Simulation summary

Task: estimate the r2SCAN+rVV10 with HSE06 band edges result for the B-type pentoxide-type Nb2O5(110)/CuPd(110) interface.
Answer: n-type SBH 1.45 eV

Q: What does r2SCAN+rVV10 give for C22H20N2O8 (P-1)?
A: The formation energy per atom is -0.29 eV/atom.

Q: What does DFT-PBEsol give for HfW2NbSi4 (Pmm2)?
A: The lowest zone-center optical phonon frequency (negative if imaginary) is 41.52 cm⁻¹.

Q: What does DFT-PBEsol give for a neutral Yb vacancy (next to 7 Au, 6 Sn and 1 Yb) in Yb2Au3Sn2 (C2/m) (42-atom cell, from the pure elements)?
A: The formation enthalpy is 2.64 eV.

Q: What does r2SCAN+rVV10 with HSE06 band edges give for ZrMo2(100)/MgSe(100) (remark: this method failed a lab check: a barrier's change between two metals on one substrate)?
A: The n-type SBH is 0.68 eV and the p-type SBH is 1.86 eV.

Q: What does DFT-r2SCAN give for rock-salt ZrN (Fm-3m) (at 600 K) (remark: metallic, and in good metals electrons carry most of the heat; by r2SCAN, their part is 51 W/(m K) at 300 K; the lattice part leaves out scattering by electrons, so may be too high)?
A: The phonon thermal conductivity is 46 W/m-K, the lattice thermal conductivity κl in the absence of isotopic disorder is 58 W/m-K, the lattice thermal conductivity including grain-boundary scattering (100 nm grains) is 22 W/m-K, the lattice contribution to the thermal diffusivity is 14 mm²/s, the CV/V is 3.23 MJ/(m³ K) and the heat-capacity-weighted anharmonic linewidth-to-frequency ratio in percent is 0.61.

Q: What does DFT-r2SCAN give for Ti4V2Al3C3 (C2/c)?
A: The Ti 3d electron count per atom (filled states) is 2.9, the centroid of the occupied Ti 3d PDOS (EF = 0) is -2.36 eV, the V 3d electron count per atom (filled states) is 3.8, the centroid of the occupied V 3d PDOS (EF = 0) is -2.35 eV, the Al 3p electron count per atom (filled states) is 2.3 and the centroid of the occupied Al 3p PDOS (EF = 0) is -2.85 eV.

Q: What does DFT-r2SCAN give for MnAl2HfO6 (R3) (remark: not the ground state)?
A: The me* is 0.55 m_e.